First-principles data

We ran r2SCAN+rVV10 on Ga4Se3 (Pnnm) and found that its phonon mean free path at which the normalized cumulative κ_L reaches 0.5 (BTE with r2SCAN, T = 300 K) is 22.9 nm, its average lattice thermal conductivity κ_L at 300 K without isotope scattering (Boltzmann transport equation, r2SCAN) is 1.33 W m-1 K-1 and its four-phonon scattering fraction for heat-carrying modes at 300 K from the Boltzmann transport equation with r2SCAN is 15.0 %.

We ran r2SCAN+rVV10 on V8O (P42/mnm) and found that its phonon mean free path at which the normalized cumulative κ_L reaches 0.5 (BTE with r2SCAN, T = 300 K) is 60.2 nm and its four-phonon scattering fraction for heat-carrying modes at 300 K from the Boltzmann transport equation with r2SCAN is 5.0 %.

We ran r2SCAN+rVV10 on W5N6 (P63/mcm) and found that its phonon mean free path at which the normalized cumulative κ_L reaches 0.5 (BTE with r2SCAN, T = 300 K) is 123.2 nm and its four-phonon scattering fraction for heat-carrying modes at 300 K from the Boltzmann transport equation with r2SCAN is 6.3 %.